Formula, Space group, System, Method, Remark, Result
orthorhombic LiEuTiO4, "Pbcm, orthorhombic", -, HSE06, -, calculated least direct gap 3.07 eV
tetragonal W3Fe5, "P4/mmm, tetragonal", -, r²SCAN, -, lowest optical phonon at the zone centre (negative if imaginary) 81.67 cm⁻¹
Sr4Ta2O9, P63/m, -, r²SCAN, -, field gradient Vzz (Ta) 21.3 ×10²¹ V/m²; field gradient's asymmetry (Ta) 0.00; quadrupole coupling size (Ta) 1635 MHz; highest NQR line (Ta) 350 MHz
monoclinic Rb3NdAc2S6, "C2/m, monoclinic", -, r2SCAN+rVV10, 4f levels left out, energy above hull 5 meV/atom; density 4.63 g/cm³
Y3Cu4Sn4, Immm, -, r²SCAN, -, states at the Fermi level 0.19 per eV per atom
cubic ScFe3Co4(110) surface, "Im-3m, cubic", -, r²SCAN, -, surface energy 2.30 J/m²
orthorhombic Sc6MnNi, "Imm2, orthorhombic", -, r²SCAN, -, density 3.82 g/cm³; energy above competing phases 35 meV/atom; cohesive energy 4.13 eV/atom; states at Fermi level 0.95 per eV per atom
Pb3BiNiNb3O13, Cc, temperature: 300, r²SCAN, -, share of the heat-carrying phonons' scattering that is by four-phonon collisions at 300 K by the Boltzmann equation in r2SCAN 24.5 %; free path beyond which half of the heat is carried at 300 K by the Boltzmann equation in r2SCAN 1.0 nm
triclinic KHg2PdF8, "P-1, triclinic", -, r²SCAN, -, hole mass (at 19° from [110]) 45 m_e
Hf2Zn3Al, Pmm2, -, r²SCAN, -, shear modulus 88.1 GPa; Young's modulus 214 GPa; Poisson ratio 0.21; density 9.62 g/cm³; hydrostatic bulk modulus 123 GPa; universal anisotropy index 0.16
orthorhombic Ba4AgAuO6, "Cmcm, orthorhombic", -, r²SCAN, -, electron mass (along c) 1.6 m_e; electron mass (along a) 1.8 m_e; electron mass (along b) 2.7 m_e
orthorhombic Ir4Co2Ru3, "Immm, orthorhombic", -, PET-OMat-S (machine-learned potential), -, bulk modulus 270 GPa
Be2Zn3CdSe4Te2, P1, -, PBEsol, -, elastic Debye temperature 270.0 K
orthorhombic Cs2AuBrF8, "Immm, orthorhombic", -, r²SCAN, -, "electrons per atom (filled shells, F 2p) 5.5; band centre from the valence band top (filled shells, F 2p) -2.93 eV"
monoclinic Zn2HgSe2Te, "Cm, monoclinic", +1.5% shear strain between [100] and [010], Stillinger-Weber (force field), without LO-TO splitting, highest zone-center phonon frequency 320 cm⁻¹
rhombohedral CdIn4As4Se, "R3m, rhombohedral", "cadmium-site terbium, in the growth that favours it most", r2SCAN+rVV10 with HSE06 band edges, -, formation energy with Fermi level at valence band top (charge +1) 0.75 eV; formation energy with Fermi level at valence band top (charge 0) 1.18 eV
tetragonal Y2Ni4PdGa3, "P-4m2, tetragonal", -, r²SCAN, -, states at the Fermi level 0.48 per eV per atom
monoclinic Ca2MgIrO6, "C2/m, monoclinic", -, r²SCAN, -, quadrupole coupling size (Mg) 1.72 MHz; highest NQR line (Mg) 0.476 MHz
orthorhombic Be2PN3, "Cmc21, orthorhombic", "vacant nitrogen site, site 8b at 0.16 0.17 0.38", DD-RSH-CAM, further charges may be stable, transition level above valence band (-1/-3) 5.55 eV; transition level below conduction band (-1/-3) 1.76 eV
monoclinic NiMo3Te3, "C2/m, monoclinic", -, r2SCAN+rVV10, -, formation energy -0.13 eV per atom
monoclinic Cs4B2S5, "Cm, monoclinic", -, HSE06, -, calculated least direct gap 2.96 eV; calculated band gap with spin-orbit coupling 2.74 eV
tetragonal Y3ScAl4, "P4/mmm, tetragonal", -, r²SCAN, -, "electrons per atom (filled shells, Y 4d) 2.3; band centre from the Fermi level (filled shells, Y 4d) -2.14 eV; electrons per atom (filled shells, Sc 3d) 1.9; band centre from the Fermi level (filled shells, Sc 3d) -1.91 eV; electrons per atom (filled shells, Al 3p) 2.2; band centre from the Fermi level (filled shells, Al 3p) -2.41 eV"
tetragonal LaPtGaN, "P4/nmm, tetragonal", -, HSE06, -, formation energy -1.10 eV per atom
Cd2BeO3, Cmc21, interstitial H, HSE06, -, transition level above valence band (+1/0) 2.12 eV; transition level below conduction band (+1/0) 0.03 eV
TiMo3N4, Pm-3m, "(110) surface, ending in half a plane of Mo2N2 over TiMoN2", r²SCAN, -, moment within spheres of topmost atoms (Mo) 0.03 μB
orthorhombic NbPt2, "Immm, orthorhombic", +1% uniaxial strain along [010], rMS-RPBEl, -, calculated band gap 0.00 eV
Ta3Nb2C5, Immm, -, PBEsol, without LO-TO splitting, highest zone-center phonon frequency 670 cm⁻¹
V4W, R-3m, -, RPA@r2SCAN, -, formation energy -0.04 eV per atom
rhombohedral PaHICl, "R3m, rhombohedral", -, r2SCAN+rVV10, -, plasma frequency 0.31 eV; rms Fermi velocity 1.30 ×10⁵ m/s; resistivity times mean free path 740 ×10⁻¹⁶ Ω m²; lowest plasma frequency 0.03 eV; highest plasma frequency 0.38 eV; resistivity times mean free path along best axis 496 ×10⁻¹⁶ Ω m²
orthorhombic CaY5Zn6, "Cmmm, orthorhombic", -, r²SCAN, -, elastic constant (C11) 116 GPa; elastic constant (C12) 21.8 GPa; elastic constant (C13) 44.0 GPa; elastic constant (C22) 115 GPa; elastic constant (C23) 43.4 GPa; elastic constant (C33) 93.0 GPa
triclinic KPuSiSe4, "P-1, triclinic", -, r2SCAN+rVV10, -, magnetisation 0.30 T
amorphous Si4O5N2, -, "Mo on Si's site, mean over sites", HSE06, this method failed its lab check in oxides; a learned potential made the glass; HSE06 spreads holes too much in silica; often metastable, transition level above valence band (+2/+1) -0.22 eV; transition level below conduction band (+2/+1) 5.67 eV